| Crystal | Symmetry | Theory | Result |
|---|---|---|---|
| LuFeSi | Cmcm, #63 | DFT-PBEsol | Poisson's ratio (Hill average) 0.263; longitudinal speed of sound in a polycrystal 5.011 km/s; transverse speed of sound in a polycrystal 2.841 km/s; elastic Debye temperature 376.7 K |
| SrMnSnSb | Cmcm, #63 | DFT-PBEsol | Poisson's ratio (Hill average) 0.349; longitudinal speed of sound in a polycrystal 3.518 km/s; transverse speed of sound in a polycrystal 1.692 km/s; elastic Debye temperature 191.4 K |
| Ga4As3P | P-43m, #215 | DFT (LDA) | Poisson's ratio (Hill average) 0.257; Vickers hardness (empirical estimate) 7.043 GPa; longitudinal speed of sound in a polycrystal 5.281 km/s; transverse speed of sound in a polycrystal 3.022 km/s; elastic Debye temperature 358.2 K |